Calculated properties

When H in an interstitial position in monoclinic Ba2P2Se6 (space group P21/c) is calculated with r2SCAN+rVV10 with HSE06 band edges (remark: further charges may be stable), the zero-phonon line (ZPL) for electron capture at q = 0 is 1.95 eV and the lattice relaxation energy for electron capture by the 0 charge state is 1.58 eV.
When positive charge carriers (holes) in orthorhombic InSbS3 (space group Pnma) is calculated with r2SCAN with spin–orbit coupling, the max. power factor/τ (T = 300 K) is 24 ×10¹⁰ W/(m K² s), the max. power factor/τ (T = 600 K) is 37 ×10¹⁰ W/(m K² s) and the max. power factor/τ (T = 900 K) is 47 ×10¹⁰ W/(m K² s).
We ran r2SCAN with HSE06 band edges on O at the P position in trigonal AlSiP (space group P3m1) (site 1b at 1/3 2/3 0.09) and found that its zero-phonon transition energy for hole capture by the q = 0 defect is 1.19 eV, its d_FC (hole capture, initial charge state 0) is 0.24 eV, its ⟨ħω⟩ (h⁺ capture, initial q = 0) is 36 meV, its ΔE_b (classical, nonradiative hole capture, q = 0) is 0.91 eV, its photoluminescence peak energy for radiative recombination of a valence-band hole with the defect in charge state 0 is 0.94 eV and its 300 K emission peak width (FWHM) for capture of a VBM hole by the 0 charge state is 0.28 eV.
We ran DFT-r2SCAN on hexagonal Sc6RuGe2 (space group P-62m) and found that its average spin moment per Ru atom including induced moments is 0.07 μ_B.